Within DFT (r2SCAN), tetragonal CuCrSrAs2 (I-4m2, #119) is found to have a σ_abs/V for a small spherical nanoparticle in water at λ = 400–700 nm of 12 μm²/μm³ and a σ_abs/V for a small spherical nanoparticle in water at λ = 700–1350 nm of 11 μm²/μm³.
Within DFT (r2SCAN), hexagonal SnIn4Sr (P6/mmm, #191) is found to have a σ_abs/V for a small spherical nanoparticle in water at λ = 400–700 nm of 8.0 μm²/μm³ and a σ_abs/V for a small spherical nanoparticle in water at λ = 700–1350 nm of 2.1 μm²/μm³.
Within DFT (r2SCAN), hexagonal SnIn5Sr3Ba2 (P-6m2, #187) is found to have a σ_abs/V for a small spherical nanoparticle in water at λ = 400–700 nm of 19 μm²/μm³ and a σ_abs/V for a small spherical nanoparticle in water at λ = 700–1350 nm of 4.7 μm²/μm³.
Sn4Sb2P (R-3m) was studied in r2SCAN+rVV10, where its σ_abs/V for a small spherical nanoparticle in water at λ = 400–700 nm equals 6.5 μm²/μm³ and its σ_abs/V for a small spherical nanoparticle in water at λ = 700–1350 nm equals 1.6 μm²/μm³.